Simulation summary

* AuCuHfIn [F-43m, #216]: DFT (r2SCAN) electron-phonon coupling constant λ 0.477, electrons' mean free path at 300 K 6.385 nm
* CHf₄N [Cmmm, #65]: DFT (r2SCAN) electron-phonon coupling constant λ 0.368, electrons' mean free path at 300 K 6.294 nm
* C15 NaPt₂: DFT-PBEsol electron-phonon coupling constant λ 0.274, electrons' mean free path at 300 K 12.71 nm
* MoNZr [P4/nmm, #129], [110] axis strained by +1%, remaining dimensions unchanged: DFT-PBEsol electron-phonon coupling constant λ 0.475, electrons' mean free path at 300 K 7.278 nm
* SrZn2 [Imma], on the lattice of SrAl2: DFT-PBEsol electron-phonon coupling constant λ 0.613, electrons' mean free path at 300 K 3.966 nm
* Si₃Zr₂ [Fdd2, #43]: DFT (r2SCAN) electron-phonon coupling constant λ 0.903, electrons' mean free path at 300 K 2.589 nm